Computed values

When trigonal Rb3TmNb2O8 [#164] is calculated with r2SCAN meta-GGA (remark: 4f levels left out), the convex hull distance ΔE_hull is 0.0 meV/atom and the density is 4.77 g/cm³.

We ran r2SCAN+rVV10 on a film of cubic LaPd3(110) on tetragonal Bi2O2Se(103) (remark: this method failed a lab check: work of separation) and found that its work of interfacial separation is 1.67 J/m2.

We ran r2SCAN meta-GGA on tetragonal UZrRh6 [#123] and found that its hyperbolic window width is 0.00 eV and its interband ε2 averaged over 800–2500 nm is 43.

We ran r2SCAN+rVV10 shifted to the HSE06 gap on orthorhombic Sr3GeCl2 [#71] and found that its refractive index along the a axis at 589 nm is 1.97, its index of refraction along b at a wavelength of 589 nm is 3.00 and its refractive index nc at 589 nm is 3.10.

We ran r2SCAN meta-GGA on hexagonal LaRh3Pt2 [#191] and found that its absorptive part of the interband relative permittivity at 3 eV is 15 and its absorptive part of the interband relative permittivity at 5 eV is 8.7.

When triclinic C12H20N2O6 [#2] is calculated with r2SCAN+rVV10, the convex hull distance ΔE_hull is 111 meV/atom, the cohesive energy Ec is 4.61 eV/atom and the density is 1.49 g/cm³.

When tetragonal Ag2GaBO4 [#82] is calculated with DFT (PBEsol) (remark: doubtful), the low-frequency dielectric constant is 12.2.

We ran r2SCAN+rVV10 on the (001) surface of CoBi3 [P21/c] (ending in Bi over Bi and CoBi) and found that its scalar surface stress ½ Tr f (positive if tensile) is 0.5 N/m.

We ran r2SCAN+rVV10 on TlIn2Sn2Cl7 [C2/m] and found that its convex hull distance ΔE_hull is 101 meV/atom, its cohesive energy Ec is 3.07 eV/atom, its density is 3.95 g/cm³ and its formation energy with SOC is -1.064 eV/atom.

We ran r2SCAN+rVV10 on tsumoite (bismuth monotelluride) (evaluated at temperature T = 300 K) and found that its Λ_median of heat-carrying phonons is 17 nm, its v_median of heat-carrying phonons is 1.0 km s⁻¹ and its median lifetime of the phonons responsible for heat conduction is 16 ps.

When LaInGa [P3m1] is calculated with r2SCAN meta-GGA, the enthalpy of formation is -0.71 eV/atom.

We ran MACE-MPA-0 (machine-learned potential) on tetragonal Sr6AgIn [#139] and found that its isotropic shear modulus μ (Hill approximation) is 9.71 GPa, its E_Hill is 24.56 GPa, its c11 is 25.90 GPa, its c12 is 13.82 GPa, its c13 is 12.49 GPa and its c33 is 27.05 GPa.

We ran r2SCAN meta-GGA on RhIr2 [P-3m1] and found that its absorptive part of the interband relative permittivity at 0.5 eV is 119, its absorptive part of the interband relative permittivity at 0.75 eV is 76, its absorptive part of the interband relative permittivity at 1 eV is 51, its absorptive part of the interband relative permittivity at 1.25 eV is 42, its absorptive part of the interband relative permittivity at 1.5 eV is 40 and its absorptive part of the interband relative permittivity at 2 eV is 36.

We ran r2SCAN+rVV10 on triclinic C9H12N2O6 [#1] and found that its number of 2p electrons per nitrogen atom in filled states is 3.5 and its VBM-referenced center of mass of the occupied N 2p partial DOS is -6.14 eV.

When monoclinic Ga2ZrO5 [#13] is calculated with r2SCAN meta-GGA, the enthalpy of formation is -2.66 eV/atom.

We ran HSE06 hybrid DFT on rhombohedral YbTcO3 [#161] and found that its computed band gap in one spin channel is 3.00 eV.

When hexagonal Ti4GaIn [#187] is calculated with HSE06 hybrid DFT, the cell volume per atom is 17.1 Å³/atom.

When vacancy-assisted diffusion of substitutional C on O sites in monoclinic hafnium oxide (charge state 0) is calculated with RPA+ on HSE06's orbitals (remark: this method missed its lab check), the migration energy barrier in the [0 1 0] direction is 2.89 eV.

When tetragonal Mg2SiSe4 [#121] is calculated with DFT (PBEsol) (remark: doubtful), the harmonic mean of the directional hole effective masses is 0.829 mₑ.

We ran r2SCAN meta-GGA on Y2GeO4(CO3) [P-1] and found that its strongest infrared line wavenumber is 1427 1/cm, its intensity of the strongest infrared line is 1725 km/mol, its total IR intensity is 9000 km/mol and its wavenumber of the highest-lying longitudinal polar phonon is 1520 1/cm.

When Sr3N2 [R-3c] is calculated with r2SCAN meta-GGA, the bulk modulus K is 58 GPa.

We ran r2SCAN+U on FeTi(BO3)2 [R-3] and found that its net magnetization is 0.00 μB per atom.

When hexagonal WMo3Se8 [#187] is calculated with HSE06+D3, the net magnetization is 0.00 μB per atom.

We ran r2SCAN+U on cubic Sr4Ti3TaO12 [#229] and found that its minimum tantalum–oxygen bond distance d_min is 1.97 angstrom, its minimum titanium–oxygen bond distance d_min is 1.97 angstrom and its minimum strontium–oxygen bond distance d_min is 2.79 angstrom.